DFT results

| Formula | Symmetry | Functional | max. e31,f (clamped film) [C m⁻²] | Largest piezoelectric energy harvesting (PEH) figure of merit [GPa] |
|---|---|---|---|---|
| V5O12 | C2, #5 | r²SCAN+U and HSE06 | 0.73 | 3.9 |
| InGaCrF6 | C2 | r²SCAN+U and HSE06 | 0.23 | 0.79 |